Simulation summary

- LiAg<sub>2</sub>Cl<sub>4</sub> (Imma): r²SCAN shortest Ag–Cl distance 2.46 Å, shortest Li–Cl distance 2.49 Å
- Ba<sub>2</sub>PaNpO<sub>6</sub> (Fm-3m): r²SCAN shortest Np–O distance 2.23 Å, shortest Pa–O distance 2.23 Å, shortest Ba–O distance 3.15 Å
- C<sub>17</sub>H<sub>11</sub>MnN<sub>5</sub>S<sub>2</sub> (C2/c): r²SCAN+rVV10 shortest C–H distance 1.08 Å, shortest C–N distance 1.18 Å, shortest C–S distance 1.61 Å, shortest Mn–N distance 2.02 Å
- Cs<sub>3</sub>Sn<sub>2</sub>Cl<sub>7</sub> (I4/mmm): r²SCAN+rVV10 shortest Sn–Cl distance 2.76 Å, shortest Cs–Cl distance 3.39 Å
- Li<sub>5</sub>NbO<sub>5</sub> (C2/m): r²SCAN shortest Li–O distance 1.93 Å, shortest Nb–O distance 1.98 Å
- C<sub>12</sub>H<sub>20</sub>CuN<sub>12</sub>Na<sub>2</sub>O<sub>18</sub> (P-1): r²SCAN+rVV10 shortest O–H distance 0.97 Å, shortest N–H distance 1.04 Å, shortest C–O distance 1.22 Å, shortest C–N distance 1.35 Å, shortest Cu–N distance 1.93 Å, shortest Na–O distance 2.29 Å
- La4Ga2C (I4/mmm): r²SCAN shortest La–C distance 2.56 Å, shortest La–Ga distance 3.02 Å
- ω-Zr: r²SCAN closest Zr–Zr contact distance 2.91 Å
- CaMg<sub>2</sub>At<sub>6</sub> (C2/m): r²SCAN+rVV10 shortest Mg–At distance 3.03 Å, shortest Ca–At distance 3.18 Å
- AuZn<sub>2</sub>Ga (P2<sub>1</sub>/m): r²SCAN closest Zn–Zn contact distance 2.55 Å, shortest Au–Ga distance 2.63 Å
- LaFeNi<sub>3</sub>Cu (P-6m2): r²SCAN shortest Fe–Ni distance 2.44 Å, shortest Ni–Cu distance 2.44 Å, shortest La–Fe distance 2.95 Å
- RbAg<sub>2</sub>F<sub>6</sub> (P4/mmm): r²SCAN shortest Ag–F distance 2.05 Å, shortest Rb–F distance 2.92 Å
- C<sub>4</sub>H<sub>8</sub>Cl<sub>2</sub>CoO<sub>2</sub> (C2/c): r²SCAN+rVV10 shortest H–C distance 1.09 Å, shortest C–O distance 1.44 Å, shortest Co–O distance 2.12 Å, shortest Co–Cl distance 2.40 Å
- C<sub>12</sub>H<sub>11</sub>AgF<sub>3</sub>N<sub>3</sub>O<sub>3</sub>S<sub>2</sub> (P-1): r²SCAN+rVV10 shortest C–H distance 1.08 Å, shortest C–N distance 1.32 Å, shortest C–F distance 1.34 Å, shortest O–S distance 1.45 Å, shortest C–S distance 1.75 Å, shortest Ag–N distance 2.15 Å
- Fe<sub>4</sub>Pt<sub>5</sub>Cu (P4/mmm): r²SCAN shortest Fe–Pt distance 2.65 Å, shortest Pt–Cu distance 2.66 Å
- Rb2TiTeO6 (R3): r²SCAN shortest Te–O distance 1.93 Å, shortest Ti–O distance 1.96 Å, shortest Rb–O distance 2.68 Å